DFT results

NbAlN in P4/nmm by HSE06 → cell volume (6 atoms) 72.85 Å³
tetragonal diplatinum silicide by MACE-MPA-0 (machine-learned potential) (remark: doubtful) → cell volume (6 atoms) 93.68 Å³
defect chalcopyrite cadmium aluminum selenide in I-4 by vdW-DF3-opt2 → cell volume 360.0 Å³, number of atoms in the cell 14
Y3Ag3PbSi2 in P-6 by PET-MAD-S 1.6 (machine-learned potential) → cell volume 193.2 Å³, number of formula units Z 1, volume per atom 21.47 Å³
Ru11Pt in Pmm2 by SevenNet-l3i5 (machine-learned potential) → cell volume 169.1 Å³, number of formula units Z 1
Pb2In in I4/mmm by PET-MAD-S 1.6 (machine-learned potential) → cell volume (6 atoms) 178.6 Å³
Sm2Hg2W3O12(SO4) in P1 by r2SCAN+rVV10 → cell volume (24 atoms) 362.9 Å³
NpCo2Ge2 in I4/mmm by r2SCAN → cell volume (Z = 2) 162.5 Å³, volume per atom 16.25 Å³